compound	space group	system	functional	remark	result
N	P42/mnm	-	r2SCAN meta-GGA	-	principal component of the electric field gradient at the nitrogen nucleus -11.27 10²¹ V/m²; nitrogen quadrupole asymmetry parameter 0.00; ¹⁴N nuclear quadrupole coupling constant 5.569 MHz
ordered Ba₀.₅Ca₀.₅Ta₀.₅Nb₀.₅O₃	F4̄3m	+3% uniaxial strain along [001]	HISS+SOC	-	electronic DOS in a window of about ±0.2 eV centered on the Fermi energy 0.229 states/eV per atom; energy relative to the unstrained structure 10.15 meV per atom; stress along the uniaxial loading direction (positive for tension) 8.335 GPa
RbSH	P21/m	electrons	r2SCAN with spin–orbit coupling	-	absolute Seebeck coefficient S(T = 600 K) at doping level N = 1e+18 cm⁻³ -470 μV K⁻¹; absolute Seebeck coefficient S(T = 600 K) at doping level N = 1e+19 cm⁻³ -276 μV K⁻¹; absolute Seebeck coefficient S(T = 600 K) at doping level N = 1e+20 cm⁻³ -110 μV K⁻¹
half-Heusler BiNiY(100)	F4̄3m	top layer YBi, then Ni, from the bulk band edges	HSE06 hybrid DFT	-	surface ionisation energy 3.33 eV
AlSe₃Y	Pm	-	r2SCAN with spin–orbit coupling	-	valence-band spin splitting 40 meV; conduction band spin-splitting energy 0.00 meV; conduction-band spin-splitting constant α 0.06 eV Å
L12-ordered Fe₃Pt	-	+3% biaxial strain in the (111) plane	MACE-MPA-0 (machine-learned potential)	-	energy relative to the unstrained structure 21.01 meV per atom; average in-plane stress (tensile positive) 8.130 GPa
Zn₀.₇₅Cd₀.₂₅S₀.₆₈₇₅Te₀.₃₁₂₅/Zn₀.₆₈₇₅Mg₀.₃₁₂₅S₀.₀₆₂₅Se₀.₉₃₇₅ heterostructure (substrate: GaAs(001))	-	-	HSE06 with spin–orbit coupling	-	conduction band offset of Zn₀.₆₈₇₅Mg₀.₃₁₂₅S₀.₀₆₂₅Se₀.₉₃₇₅ with respect to Zn₀.₇₅Cd₀.₂₅S₀.₆₈₇₅Te₀.₃₁₂₅ 0.236 eV; valence band offset of Zn₀.₇₅Cd₀.₂₅S₀.₆₈₇₅Te₀.₃₁₂₅ with respect to Zn₀.₆₈₇₅Mg₀.₃₁₂₅S₀.₀₆₂₅Se₀.₉₃₇₅ 0.649 eV; computed energy gap of Zn₀.₇₅Cd₀.₂₅S₀.₆₈₇₅Te₀.₃₁₂₅ 1.74 eV; computed energy gap of Zn₀.₆₈₇₅Mg₀.₃₁₂₅S₀.₀₆₂₅Se₀.₉₃₇₅ 2.63 eV
CaHgSn	P63mc	holes	r2SCAN with spin–orbit coupling	The undoped crystal's own electrons and holes change the coefficient by 10 μV/K or more up to 10²⁰ per cm³ at 300 K, up to 10²⁰ at 600 K and up to 10²⁰ at 900 K, and the second set's often at heavier doping and lower temperature too. Those values, of which some even have their sign reversed, hang on the overlap, and on giving electrons and holes the same relaxation time. r2SCAN can close a real gap. HSE06 gives these bands no gap	absolute Seebeck coefficient S(T = 600 K) at doping level N = 1e+18 cm⁻³ -57 μV K⁻¹; absolute Seebeck coefficient S(T = 600 K) at doping level N = 1e+19 cm⁻³ -56 μV K⁻¹; absolute Seebeck coefficient S(T = 600 K) at doping level N = 1e+20 cm⁻³ -41 μV K⁻¹; absolute Seebeck coefficient S(T = 600 K) at doping level N = 1e+21 cm⁻³ 30 μV K⁻¹
As₂Na₂Si	Ibam	-	r2SCAN+rVV10	-	modulus of elasticity in shear 12 GPa; E-modulus 31 GPa
Cl₇Cs₃Pd₂	I4/mmm	-	r2SCAN+rVV10	-	valence-band hole effective mass within the ab plane 0.33 m_e; hole effective mass along the c axis 9.5 m_e
Pb3CdS2Se2	R3m	-	r2SCAN+SOC	-	computed min. direct gap 0.546 eV
AlPt₂Si	P2₁/m	-	MACE-MPA-0 (machine-learned potential)	-	incompressibility 166 GPa
PtScSi	P6̄2m	-	r2SCAN meta-GGA	-	bulk resistivity times mean free path along the axis where the product is largest 24.4 ×10⁻¹⁶ Ω m²
Br₂Cl₂Li₂V	Cmmm	-	r2SCAN+U	-	m_e*[001] 1.6 m_e; electron effective mass m_e* along the b direction 14 m_e; m_e*[100] 20 m_e
Tl2Ag5F12	P-1	-	r2SCAN meta-GGA	-	thallium electric field gradient (V_zz) -8.70 ×10²¹ V/m²; thallium electric field gradient (EFG) asymmetry parameter 0.61
SeSi₂	Cmcm	Va_Se, in the growth that favours it most	r2SCAN+rVV10 with HSE06 band edges	-	energy of formation for net charge 0 with the electron chemical potential at the VBM 2.04 eV; energy of formation for net charge -1 with the electron chemical potential at the VBM 2.27 eV
CaCl₆NdRb	P3̄1c	-	r2SCAN+rVV10	4f levels left out	computed minimum vertical gap between the valence and conduction bands 5.73 eV
AgF₃Na	P2₁/c	-	HSE06 hybrid DFT	-	computed E_g 2.59 eV
Sr2Pd3P3	Immm	electrons	r2SCAN with spin–orbit coupling	The undoped crystal's own electrons and holes change the coefficient by 10 μV/K or more up to 10²¹ per cm³ at 300 K, up to 10²¹ at 600 K and up to 10²¹ at 900 K, and the second set's often at heavier doping and lower temperature too. Those values hang on the overlap, and on giving electrons and holes the same relaxation time. r2SCAN can close a real gap	absolute Seebeck coefficient S(T = 600 K) at doping level N = 1e+21 cm⁻³ -2 μV K⁻¹
Sr2MgZn3Si4	P-4m2	-	r2SCAN meta-GGA	-	bulk resistivity times mean free path along the axis where the product is largest 143 ×10⁻¹⁶ Ω m²
CaCrO₅P	C2/c	-	r2SCAN+U	-	incompressibility 128 GPa
CoNiP6	C2/m	-	r2SCAN meta-GGA	-	mean Bader basin volume V_Bader of Co 10.4 Å3; mean Bader basin volume V_Bader of Ni 10.7 Å3; mean Bader basin volume V_Bader of P 15.8 Å3
ThScZn2Ga2	P-3m1	-	r2SCAN meta-GGA	-	unscreened intraband plasma energy 3.57 eV; smallest eigenvalue of the unscreened plasma frequency tensor 3.06 eV; lowest plasmon energy 14.14 eV; quasi-static Q_LSPR (−ε_1/ε_2) at 633 nm 0.06; solar absorptance α_s (opaque) 44 %; T_vis of a 10 nm film 24 %
BiO₄Pd₂(001)	P1̄	top layer Pd, then BiO	r2SCAN meta-GGA	-	work function 3.65 eV